Computed values

Calculations on HfZr$_2$Ni$_3$PdAs$_4$ (No. 6) with r²SCAN yield a first-neighbor distance r(Ni–As) of 2.35 Å, a first-neighbor distance r(Pd–As) of 2.50 Å, a first-neighbor distance r(Zr–As) of 2.61 Å and a first-neighbor distance r(Hf–As) of 2.73 Å.

With r²SCAN, we obtain for SrMg$_8$Rh$_4$ (No. 139) a first-neighbor distance r(Mg–Rh) of 2.73 Å and a first-neighbor distance r(Sr–Mg) of 3.05 Å.

Calculations on Ba$_2$DyUO$_6$ (No. 87) with r²SCAN+U yield a first-neighbor distance r(U–O) of 2.16 Å, a first-neighbor distance r(Dy–O) of 2.25 Å and a first-neighbor distance r(Ba–O) of 2.79 Å.

With r²SCAN, we obtain for TiPd$_6$Al$_2$ (No. 12) a first-neighbor distance r(Ti–Pd) of 2.50 Å and a first-neighbor distance r(Pd–Al) of 2.56 Å.

Calculations on Rh3PdGa2 (Pmc21) with r²SCAN yield a first-neighbor distance r(Rh–Ga) of 2.51 Å and a first-neighbor distance r(Pd–Ga) of 2.57 Å.

With r²SCAN, we obtain for Zr5NbZn4 (P4/mmm) a first-neighbor distance r(Zr–Zn) of 2.89 Å and a first-neighbor distance r(Zr–Nb) of 2.93 Å.

Calculations on RbLiCeBr$_6$ (No. 163) with r²SCAN+rVV10 yield a first-neighbor distance r(Li–Br) of 2.74 Å, a first-neighbor distance r(Ce–Br) of 2.79 Å and a first-neighbor distance r(Rb–Br) of 3.36 Å.

Calculations on Mg$_5$Pd$_2$Pt (No. 55) with r²SCAN yield a first-neighbor distance r(Mg–Pt) of 2.64 Å and a first-neighbor distance r(Mg–Pd) of 2.74 Å.

Calculations on La$_4$MgMn$_3$O$_{12}$ (No. 2) with r²SCAN+U yield a first-neighbor distance r(Mn–O) of 1.91 Å, a first-neighbor distance r(Mg–O) of 2.05 Å and a first-neighbor distance r(La–O) of 2.42 Å.

With r²SCAN, we obtain for Cu$_2$GaBSe$_4$ (No. 82) a first-neighbor distance r(B–Se) of 2.09 Å, a first-neighbor distance r(Cu–Se) of 2.38 Å and a first-neighbor distance r(Ga–Se) of 2.42 Å.

With r²SCAN, we obtain for CaPt5Si2 (Immm) a first-neighbor distance r(Pt–Si) of 2.33 Å and a first-neighbor distance r(Ca–Si) of 3.16 Å.

With r²SCAN+rVV10, we obtain for K2CdHfTe4 (P2/m) a first-neighbor distance r(Hf–Te) of 2.92 Å, a first-neighbor distance r(Cd–Te) of 2.96 Å and a first-neighbor distance r(K–Te) of 3.38 Å.